First-principles data

zinc mercury sulfide (ZnHg$_{3}$S$_{4}$) (space group P$\bar{4}$3m) | PBEsol | mean linear thermal expansion coefficient at 300 K 4.460 10⁻⁶/K | mean Grüneisen parameter at 300 K 0.531 | heat capacity at constant pressure at 300 K 186.40 J/(mol K) | entropy at 298.15 K 320.00 J/(mol K)